FrEuMnSe3 (space group Cmcm) was studied in r²SCAN+rVV10, where its DOS at EF equals 0.60 per eV per atom.
Within r2SCAN, intermetallic ScHf₅Co₆ (space group Cmmm) is found to have a DOS at EF of 0.36 per eV per atom.
intermetallic Ti₄FeRu (space group Amm2) was studied in r2SCAN, where its DOS at EF equals 0.72 per eV per atom.
intermetallic Sr₄AgAu₃ (space group Pmm2) was studied in r2SCAN, where its DOS at EF equals 0.62 per eV per atom.